Calculated properties

| compound | space group | functional | computed minimum direct band gap [eV] |
|---|---|---|---|
| C18H16O4S2 | P21/c | M11 | 8.141 |